Calculated properties

Task: estimate the r2SCAN result for RhNi3Ca2P4 [P-4m2].
Answer: worst-axis ρ_0λ 33.8 ×10⁻¹⁶ Ω m²

Task: estimate the r2SCAN result for CaInB2O6 [R-3].
Answer: worst-axis ρ_0λ 578 ×10⁻¹⁶ Ω m² and degree of spin polarization of the current -100 %

Q: What does r2SCAN give for Cu6Pd12Zr [R-3]?
A: The worst-axis ρ_0λ is 29.0 ×10⁻¹⁶ Ω m².

Q: What does r2SCAN give for Sn2RhCa2 [C2/m]?
A: The worst-axis ρ_0λ is 38.6 ×10⁻¹⁶ Ω m².

Task: estimate the r2SCAN result for ZrMg14Sc [P4/mmm].
Answer: worst-axis ρ_0λ 21.5 ×10⁻¹⁶ Ω m²

Task: estimate the r2SCAN result for InPdRhLa [P-6m2].
Answer: worst-axis ρ_0λ 25.9 ×10⁻¹⁶ Ω m²

Task: estimate the r2SCAN result for Zn3AuAg3 [Cmmm].
Answer: worst-axis ρ_0λ 14.0 ×10⁻¹⁶ Ω m²

Q: What does r2SCAN give for Al2Sr3Ge2 [C2/m]?
A: The worst-axis ρ_0λ is 64.7 ×10⁻¹⁶ Ω m².

Task: estimate the r2SCAN result for ZnSr2Na2 [I4/mmm].
Answer: worst-axis ρ_0λ 33.7 ×10⁻¹⁶ Ω m²

Q: What does r2SCAN give for PtRhLaP2 [P4/nmm]?
A: The worst-axis ρ_0λ is 40.0 ×10⁻¹⁶ Ω m².

Task: estimate the r2SCAN result for UNiGa5 [P4/mmm].
Answer: worst-axis ρ_0λ 33.8 ×10⁻¹⁶ Ω m²

Task: estimate the r2SCAN result for IrTa3N [Cmcm].
Answer: worst-axis ρ_0λ 17.5 ×10⁻¹⁶ Ω m²

Task: estimate the r2SCAN result for CoHf6Ge2 [P-62m].
Answer: worst-axis ρ_0λ 29.0 ×10⁻¹⁶ Ω m²

Q: What does r2SCAN+rVV10 give for HgSn3SbP [P21/m]?
A: The worst-axis ρ_0λ is 37.4 ×10⁻¹⁶ Ω m².

Q: What does r2SCAN give for Sn2Pd2Mg [Pmmn]?
A: The worst-axis ρ_0λ is 29.3 ×10⁻¹⁶ Ω m².

Q: What does r2SCAN give for Pd2Ni2Ti2ZrAs4 [Pm]?
A: The worst-axis ρ_0λ is 149 ×10⁻¹⁶ Ω m².

Q: What does r2SCAN give for GaZr2Ge3 [Amm2]?
A: The worst-axis ρ_0λ is 33.5 ×10⁻¹⁶ Ω m².

Task: estimate the r2SCAN result for RhPdSb4 [P21/c].
Answer: worst-axis ρ_0λ 27.1 ×10⁻¹⁶ Ω m²

Q: What does r2SCAN give for PdCoSc3 [Fmmm]?
A: The worst-axis ρ_0λ is 48.8 ×10⁻¹⁶ Ω m².

Task: estimate the r2SCAN result for Zr4IrC2 [Cmcm].
Answer: worst-axis ρ_0λ 51.4 ×10⁻¹⁶ Ω m²

Task: estimate the r2SCAN result for Al4CuZr2 [Cmcm].
Answer: worst-axis ρ_0λ 24.6 ×10⁻¹⁶ Ω m²

Q: What does r2SCAN give for Sr3Pd4Zn2 [C2/m]?
A: The worst-axis ρ_0λ is 32.4 ×10⁻¹⁶ Ω m².

Task: estimate the r2SCAN result for Ga4InCu3La2 [P-4m2].
Answer: worst-axis ρ_0λ 25.1 ×10⁻¹⁶ Ω m²

Q: What does r2SCAN give for Mg3Sr2 [Cmce]?
A: The worst-axis ρ_0λ is 29.3 ×10⁻¹⁶ Ω m².

Q: What does r2SCAN give for RhCr [C2/m]?
A: The worst-axis ρ_0λ is 18.2 ×10⁻¹⁶ Ω m².

Task: estimate the r2SCAN+rVV10 result for La4P3F [Cmmm].
Answer: worst-axis ρ_0λ 26.7 ×10⁻¹⁶ Ω m²

Task: estimate the r2SCAN result for AlPt5Sc [P4/mmm].
Answer: worst-axis ρ_0λ 13.7 ×10⁻¹⁶ Ω m²

Task: estimate the r2SCAN result for Ba5CmO6 [C2/m].
Answer: worst-axis ρ_0λ 54.6 ×10⁻¹⁶ Ω m²

Task: estimate the r2SCAN result for InPt2Sr6 [Immm].
Answer: worst-axis ρ_0λ 61.0 ×10⁻¹⁶ Ω m² and degree of spin polarization of the current -5 %

Task: estimate the r2SCAN result for IrTaHf2 [P4/mmm].
Answer: worst-axis ρ_0λ 24.6 ×10⁻¹⁶ Ω m²

Task: estimate the r2SCAN result for YPtAl6 [P4/mmm].
Answer: worst-axis ρ_0λ 24.5 ×10⁻¹⁶ Ω m²

Q: What does r2SCAN give for Ti3TaRu2 [P4/mmm]?
A: The worst-axis ρ_0λ is 18.3 ×10⁻¹⁶ Ω m².